Computed values

| compound | symmetry | system | functional | remark | result |
|---|---|---|---|---|---|
| CeKCsS3 | C2/c | - | r2SCAN+rVV10 shifted to the HSE06 gap | - | refractive index along a* (λ = 589 nm) 2.13; refractive index along the c axis at 589 nm 2.48; n (E ∥ b, λ = 589 nm) 2.52 |
| ordered In0.2Al0.4Ga0.4Sb | Cc | - | PET-OMat-S (machine-learned potential) | - | volume 31.3 Å³ per atom |
| PdLa3Si3 | C2/m | - | r2SCAN | - | distance between nearest silicon atoms 2.38 Å; dNN(Pd–Si) 2.54 Å; dNN(La–Si) 3.05 Å |
| LaHfTaIr2 | I-4m2 | - | r2SCAN | - | zz component of the La electric-field-gradient tensor in its principal axis system 7.04 ×10²¹ V/m²; lanthanum electric field gradient (EFG) asymmetry parameter 0.00; unsigned quadrupole coupling constant (QCC) of La 35.0 MHz; frequency of the uppermost La NQR line 7.51 MHz; hafnium electric field gradient (EFG) asymmetry parameter 0.00 |
| TaNbC2 | R-3m | dilute Bi solute | r2SCAN | - | dissolution energy of bismuth 6.21 eV; Bi dissolution enthalpy under solute-saturated conditions 6.21 eV; change in supercell volume due to one Bi atom 9.9 Å3 |
| alpha-MnNaO2 | - | - | HSE06 | - | optical permittivity ε_opt 3.88; index of refraction 1.97; n_max − n_min 0.524; below-gap reflectance 0.106; αe 5.04 Å³ per formula unit |
| ZnCd2AsI3 | Pm | - | r2SCAN+rVV10 | - | unsigned quadrupole coupling constant (QCC) of As 20.4 MHz; frequency of the uppermost As NQR line 10.7 MHz |
| Al10PtBa3O20 | C2/m | - | r2SCAN | - | rms displacement of Ba along the a axis at 298 K 0.083 Å; √⟨u_b²⟩ of Ba at 298 K 0.097 Å; rms displacement of Ba along c at 298 K 0.100 Å; rms displacement of Pt along the a axis at 298 K 0.058 Å; √⟨u_b²⟩ of Pt at 298 K 0.051 Å; rms displacement of Pt along c at 298 K 0.046 Å |
| TlMnNpSe3 | P21/m | - | r2SCAN+rVV10 | - | energy separation to the next valence band of the same spin 0.06 eV |
| Ge2AsS2 | C2/m | - | r2SCAN+rVV10 | - | real dielectric function ε1(633 nm) 9.5; imaginary dielectric function ε2(633 nm) 8.8 |
| Al8Ga2Hf | Immm | - | r2SCAN | - | mean net atomic charge of Hf from Bader analysis 0.72 e; mean net atomic charge of Ga from Bader analysis -0.88 e; mean net atomic charge of Al from Bader analysis 0.13 e |
| ScPSe3S | P-1 | Zr at the Sc position (Zr_Sc), Δμ at the growth limit of lowest defect ΔHf | r2SCAN+rVV10 with HSE06 band edges | further charges may be stable | formation energy at the VBM for charge state +1 -0.46 eV; formation energy at the VBM for charge state 0 0.96 eV; formation energy at the VBM for charge state -1 3.47 eV |
| TcRb2I4Cl2 | C2/m | - | r2SCAN+rVV10 | - | electron effective mass along the b axis 4.0 mₑ; me* along c 6.2 mₑ |
| TmNaS2 | R-3m | for T = 300 K | r2SCAN | - | lattice contribution to the thermal conductivity parallel to a 5.6 W/m-K; b-axis lattice thermal conductivity 5.6 W/m-K; κ_lat (c axis) 2.3 W/m-K |
| PdPtIn2 | P-3m1 | (20-21) surface | r2SCAN | - | electron work function 4.21 eV |
| AuPtRhY | Pmmm | - | r2SCAN | - | real dielectric function ε1(633 nm) 14; imaginary dielectric function ε2(633 nm) 26 |
| ordered Mg2.5Zn0.5N2 | Pmmn | Be at an interstitial site (Be_i) | a hydrogen-like model (on r2SCAN's band mass) | a hydrogen-like estimate | deepest defect energy level (above the VBM or below the CBM, whichever is closer) 0.06 eV |
| CaH4P2O8 | P-1 | - | r2SCAN | - | zz component of the Ca electric-field-gradient tensor in its principal axis system -3.33 ×10²¹ V/m²; calcium electric field gradient (EFG) asymmetry parameter 0.96; unsigned quadrupole coupling constant (QCC) of Ca 3.29 MHz; frequency of the uppermost Ca NQR line 0.635 MHz |
| Li4Y5Tl4 | I4/m | - | r2SCAN | - | heat of formation -0.38 eV atom⁻¹ |
| KBa3Ir2NbO12 | R3m | - | r2SCAN | - | shear modulus 64 GPa; Young modulus 162 GPa |
| Tl5BiF8 | R-3m | - | r2SCAN shifted to the HSE06 gap | - | static refractive index n(0) 1.79; optical permittivity ε_opt 3.20; refractive index at a wavelength of 589 nm 1.84; long-wavelength birefringence 0.011; birefringence Δn at 589 nm 0.010; Vd 22 |
| Mg2SiS4 | P-3m1 | +1% strain applied along the [11-20] axis | HSE06 | - | mean transverse normal strain -0.272 % |
| BaEr2NiO5 | Immm | - | PBEsol | - | net magnetization 0.79 Bohr magnetons per atom |
| AlCdF5 | Immm | - | PBEsol | - | volume 13.2 Å³ per atom |
| 2H-CuYO2 | - | (10-10)-plane biaxial strain: -1.2% | LDA | - | calculated smallest direct gap 2.736 eV |
| ZnPd5P | P4/mmm | - | r2SCAN | - | linear strain along a (%) per 1% increase in volume 0.31; percent change in lattice parameter c per 1% change in volume 0.37 |
| akimotoite (MgSiO3) | R-3 | N on O's site | r2SCAN with HSE06 band edges | - | (+3/+2) thermodynamic transition level below the conduction band edge 7.57 eV; (+2/0) thermodynamic transition level above the valence band edge 1.63 eV; (+2/0) thermodynamic transition level below the conduction band edge 6.51 eV; (0/-1) thermodynamic transition level above the valence band edge 3.32 eV; (0/-1) thermodynamic transition level below the conduction band edge 4.82 eV |
| In6PtRhBa2 | Immm | - | r2SCAN | - | real dielectric function ε1(633 nm) -0.72; imaginary dielectric function ε2(633 nm) 26 |
| CdLa2O2 | I4/mmm | - | PBEsol | - | lowest zone-centre optic mode frequency (negative when imaginary) 64.82 1/cm |
| IrRuNiV | Pmmm | - | r2SCAN | - | number of electrons in occupied 5d states per Ir atom 7.9; centre of gravity of the occupied Ir 5d states with respect to the Fermi energy -3.82 eV |
| Ca2NiIr3Ge4 | P-4m2 | - | r2SCAN | - | volume 17.7 Å³ per atom |
| Rb3LaCe2S6 | C2/m | - | r2SCAN+rVV10 | - | number of electrons in occupied 4p states per Rb atom 6.0; VBM-referenced center of mass of the occupied Rb 4p partial DOS -11.80 eV; number of electrons in occupied 5d states per La atom 1.7; number of electrons in occupied 4f states per La atom 0.2; VBM-referenced center of mass of the occupied La 4f partial DOS -2.55 eV; number of electrons in occupied 5d states per Ce atom 1.7 |